Computed values

formula & symmetry & functional & vibrational entropy S_vib at T = 50 K [J/(mol K)] & vibrational entropy S_vib at T = 100 K [J/(mol K)] & vibrational entropy S_vib at T = 200 K [J/(mol K)] & vibrational entropy S_vib at T = 298 K [J/(mol K)] & vibrational entropy S_vib at T = 600 K [J/(mol K)] & vibrational entropy S_vib at T = 1000 K [J/(mol K)] \\
\hline
La2CaTe4 & P2/m & r2SCAN+rVV10 & 56.0 & 139.3 & 247.8 & 315.0 & 436.1 & 525.0 \\
CdHgS2 & Pna21 & r2SCAN+rVV10 & 38.8 & 74.0 & 126.4 & 162.4 & 229.6 & 280.0 \\